Computed values

formula  space group  method  E_above_hull [meV atom⁻¹]  cohesive energy [eV atom⁻¹]  total density of states (TDOS) at EF [per eV per atom]  bare linear specific-heat coefficient γb [mJ/(mol K²)]  calculated density [g/cm³]
Y5ZnGa2  I4/mcm  r²SCAN  34  3.95  0.73  13.76  5.17